Computed values

We ran r2SCAN meta-GGA on the (011) surface of Y$_{3}$MgAgAu$_{2}$Ga$_{2}$ (Amm2) (terminated by Mg over Au and, on the other side, terminated by Ga over YAg) and found that its mean surface energy is 1.28 J/m² and its mean tensile surface stress averaged over directions is 1.4 N/m.
When the (0001) surface of CeMgPt (P-62m) (terminated by Ce$_{3}$Pt over Mg$_{3}$Pt$_{2}$ and, on the other side, terminated by Mg$_{3}$Pt$_{2}$ over Ce$_{3}$Pt) is calculated with r2SCAN meta-GGA, the mean surface energy is 1.12 J/m² and the mean tensile surface stress averaged over directions is 1.1 N/m.
We ran r2SCAN meta-GGA on the (111) surface of Ru$_{2}$MnAl (Fm-3m) (terminated by half a layer of Ru over Al and, on the other side, terminated by half a layer of Ru over Mn) and found that its mean surface energy is 3.05 J/m² and its mean tensile surface stress averaged over directions is 1.3 N/m.
When the (110) surface of Ag2CuPSe4 (I-4) (ending in Se over AgP and, on the other side, ending in Se over AgCu) is calculated with r2SCAN meta-GGA, the mean surface energy is 0.38 J/m² and the mean tensile surface stress averaged over directions is 1.0 N/m.
When the (100) surface of wolfram (Pm-3n) (terminated by 3 W over W and, on the other side, terminated by W over 3 W) is calculated with r2SCAN meta-GGA, the mean surface energy is 3.61 J/m² and the mean tensile surface stress averaged over directions is 3.9 N/m. In experiments on W (Im-3m), the mean surface energy is 2.8 J/m² (solid-vapor surface).
When the (11-20) surface of YRu$_{3}$B$_{2}$ (P6/mmm) (terminated by 2 Ru over YRuB$_{2}$ and, on the other side, terminated by YRuB$_{2}$ over 2 Ru) is calculated with r2SCAN meta-GGA, the mean surface energy is 2.50 J/m² and the mean tensile surface stress averaged over directions is 1.1 N/m.
When the (001) surface of RuSi$_{2}$ (Cmce) (terminated by half a layer of Si over 2 Ru and, on the other side, terminated by half a layer of Si over Ru) is calculated with r2SCAN meta-GGA, the mean surface energy is 2.08 J/m² and the mean tensile surface stress averaged over directions is 1.2 N/m.
When the (100) surface of Sr$_{3}$InO (Pm-3m) (terminated by SrIn over Sr$_{2}$O and, on the other side, terminated by Sr$_{2}$O over SrIn) is calculated with r²SCAN+rVV10, the mean surface energy is 0.73 J/m² and the mean tensile surface stress averaged over directions is 0.9 N/m.
We ran r2SCAN meta-GGA on the (10-11) surface of Y$_{2}$AgCuO$_{4}$ (P-6m2) (terminated by half a layer of Y over O) and found that its mean surface energy is 1.15 J/m², its empty surface states below conduction bottom is 0.64 eV and its mean tensile surface stress averaged over directions is -0.1 N/m.
When the (110) surface of PdPb$_{2}$ (I4/mcm) (terminated by 2 Pb over Pb and, on the other side, terminated by Pb over 2 Pd) is calculated with r2SCAN meta-GGA, the mean surface energy is 0.49 J/m² and the mean tensile surface stress averaged over directions is 1.0 N/m.
When the (001) surface of La$_{3}$Cu$_{2}$Al$_{3}$ (Cmcm) (terminated by La over Cu and, on the other side, terminated by LaAl over La) is calculated with r2SCAN meta-GGA, the mean surface energy is 0.90 J/m² and the mean tensile surface stress averaged over directions is 0.7 N/m.
When the (01-12) surface of Co$_{3}$Sn$_{2}$S$_{2}$ (R-3m) (terminated by CoSn$_{2}$ over S and, on the other side, terminated by S over 2 Co) is calculated with r2SCAN meta-GGA, the mean surface energy is 0.97 J/m² and the mean tensile surface stress averaged over directions is 0.3 N/m.
When the (001) surface of MnFeAl4 (P4/mmm) (ending in Al over Fe and, on the other side, ending in Al over Mn) is calculated with r2SCAN meta-GGA, the mean surface energy is 1.50 J/m² and the mean tensile surface stress averaged over directions is 3.0 N/m.
We ran r2SCAN meta-GGA on the (111) surface of CaIn5O8 (F-43m) (ending in In over Ca and, on the other side, ending in In over 3 O) and found that its mean surface energy is 0.80 J/m² and its mean tensile surface stress averaged over directions is 1.1 N/m.
We ran r2SCAN meta-GGA on the (111) surface of DyCu4Ag (F-43m) (ending in Ag over Cu and, on the other side, ending in 3 Cu over Dy) and found that its mean surface energy is 1.52 J/m² and its mean tensile surface stress averaged over directions is 0.7 N/m.
When the (11-20) surface of Y3Zr3CuTe2 (P-62m) (ending in Zr over 2 Y and, on the other side, ending in 2 Zr over CuTe2) is calculated with r2SCAN meta-GGA, the mean surface energy is 1.05 J/m² and the mean tensile surface stress averaged over directions is 0.5 N/m.
When the (010) surface of HfZrO (P2$_{1}$/c) (terminated by 2 O over HfZr and, on the other side, terminated by HfZr over HfZr) is calculated with r2SCAN meta-GGA, the mean surface energy is 2.09 J/m² and the mean tensile surface stress averaged over directions is 0.8 N/m.
We ran r2SCAN meta-GGA on the (001) surface of NbMo7 (P4/mmm) (ending in 2 Mo over 2 Mo and 2 Mo and, on the other side, ending in NbMo over 2 Mo) and found that its mean surface energy is 3.53 J/m² and its mean tensile surface stress averaged over directions is 3.0 N/m.
When the (100) surface of Cd$_{4}$OS$_{3}$ (Pmn2$_{1}$) (terminated by Cd$_{2}$OS over Cd and, on the other side, terminated by Cd over 2 S) is calculated with r2SCAN meta-GGA, the mean surface energy is 0.49 J/m² and the mean tensile surface stress averaged over directions is 0.0 N/m.
We ran r2SCAN meta-GGA on the (001) surface of BaIrSn$_{3}$ (I4mm) (terminated by Ba over Sn and, on the other side, terminated by Ir over 2 Sn) and found that its mean surface energy is 1.05 J/m² and its mean tensile surface stress averaged over directions is -0.2 N/m.
We ran r2SCAN meta-GGA on the (0001) surface of Laves phase Mg$_{2}$Cu$_{3}$Si (terminated by half a layer of Mg over Si and, on the other side, terminated by half a layer of Mg over 3 Cu) and found that its mean surface energy is 1.51 J/m² and its mean tensile surface stress averaged over directions is 1.1 N/m.
When the (010) surface of BaTi$_{8}$O$_{16}$ (P-1) (terminated by Ba over 2 O and, on the other side, terminated by 2 O over 2 Ti) is calculated with r²SCAN+U, the mean surface energy is 0.87 J/m² and the mean tensile surface stress averaged over directions is 0.4 N/m.
We ran r2SCAN meta-GGA on the (001) surface of delta-diyttrium trisulfide (terminated by S over Y and, on the other side, terminated by YS over S) and found that its mean surface energy is 0.62 J/m² and its mean tensile surface stress averaged over directions is 0.4 N/m.
We ran r2SCAN meta-GGA on the (10-10) surface of Y$_{5}$Pt$_{3}$ (P6$_{3}$/mcm) (terminated by YPt over Y and, on the other side, terminated by Y over Y and Pt) and found that its mean surface energy is 1.18 J/m² and its mean tensile surface stress averaged over directions is 0.8 N/m.
We ran r2SCAN meta-GGA on the (001) surface of Y$_{3}$ScAl$_{4}$ (P4/mmm) (terminated by Y over Al, Y, Al and Y and, on the other side, terminated by Al over Sc) and found that its mean surface energy is 1.42 J/m² and its mean tensile surface stress averaged over directions is 1.4 N/m.
We ran r2SCAN meta-GGA on the (100) surface of β-TiFeH (Pmma) (ending in TiFe over H and, on the other side, ending in H over TiFe) and found that its mean surface energy is 2.11 J/m² and its mean tensile surface stress averaged over directions is 1.7 N/m.
When the (110) surface of Y5Pt2Sb (I4/mcm) (ending in Y4Pt2 over Pt and, on the other side, ending in Pt over 2 Y) is calculated with r2SCAN meta-GGA, the mean surface energy is 1.24 J/m² and the mean tensile surface stress averaged over directions is 0.5 N/m.
When the (111) surface of antiperovskite Mn3NiN (Pm-3m) (ending in Mn3Ni over N and, on the other side, ending in N over Mn3Ni) is calculated with r2SCAN meta-GGA, the mean surface energy is 1.85 J/m² and the mean tensile surface stress averaged over directions is 0.9 N/m.
When the (011) surface of TaCrMn (Imma) (terminated by Ta over Mn and, on the other side, terminated by Cr$_{2}$Mn over Ta) is calculated with r2SCAN meta-GGA, the mean surface energy is 2.52 J/m² and the mean tensile surface stress averaged over directions is 1.4 N/m.
When the (010) surface of SrZn$_{2}$ (Imma) (terminated by Sr over Zn and, on the other side, terminated by Zn over Zn) is calculated with r2SCAN meta-GGA, the mean surface energy is 0.83 J/m² and the mean tensile surface stress averaged over directions is 0.4 N/m.
We ran r2SCAN meta-GGA on the (001) surface of La2MnAgAs2O2 (P-4m2) (ending in As over MnAg and, on the other side, ending in La over 2 O) and found that its mean surface energy is 1.14 J/m² and its mean tensile surface stress averaged over directions is -1.2 N/m.
When the (101) surface of Zr$_{8}$Sn (I4/mmm) (terminated by Zr$_{2}$Sn over 3 Zr and, on the other side, terminated by 3 Zr over 3 Zr) is calculated with r2SCAN meta-GGA, the mean surface energy is 1.75 J/m² and the mean tensile surface stress averaged over directions is 1.6 N/m.